Simulation summary

Task: estimate the MACE-MPA-0 (machine-learned potential) result for V$_2$Hf$_2$C$_3$ in R3m, rhombohedral.
Answer: conventional cell volume (hexagonal axes, 21 atoms) 249.9 Å³

Q: What does r²SCAN give for Sr$_5$P$_9$ in Fdd2, orthorhombic?
A: The conventional cell volume is 2754 Å³ and the number of atoms in the cell is 112.

Q: What does HSE give for NaCl-type NaBr?
A: The conventional cell volume (8 atoms) is 217.1 Å³ and the volume per atom is 27.14 Å³.

Task: estimate the r²SCAN result for VRu$_2$B in Cmcm, orthorhombic.
Answer: conventional cell volume 183.0 Å³ and number of formula units Z 4

Task: estimate the LDA result for cubic Laves phase YCo$_2$ (remark: doubtful).
Answer: conventional cell volume (Z = 8) 332.1 Å³

Task: estimate the r²SCAN result for Lu5Pt2Ga in I4/mcm.
Answer: conventional cell volume 735.7 Å³, number of atoms in the cell 32 and volume per atom 22.99 Å³

Q: What does SevenNet-l3i5 (machine-learned potential) give for rhombohedral Bi in R-3m?
A: The conventional cell volume (hexagonal axes) is 221.4 Å³ and the number of atoms in the cell is 6.

Q: What does GGA-PBE give for Na$_4$Cl$_3$F in Pm$\bar{3}$m, cubic?
A: The conventional cell volume (Z = 1) is 168.2 Å³.

Q: What does GFN1-xTB (tight binding) give for AlGaAsP in Pmm2, orthorhombic?
A: The conventional cell volume is 177.5 Å³, the number of atoms in the cell is 8 and the volume per atom is 22.18 Å³.

Q: What does r²SCAN give for Y$_2$SnN$_2$ in I4/mmm, tetragonal?
A: The conventional cell volume is 172.8 Å³ and the number of atoms in the cell is 10.

Q: What does LDA give for SnPb$_3$ in P3m1, trigonal?
A: The conventional cell volume is 150.9 Å³ and the number of formula units Z is 1.

Q: What does GGA-PBEsol give for BaCaV$_2$Ni$_2$Sb$_4$ in C222, orthorhombic?
A: The conventional cell volume is 452.8 Å³, the number of formula units Z is 2 and the volume per atom is 22.64 Å³.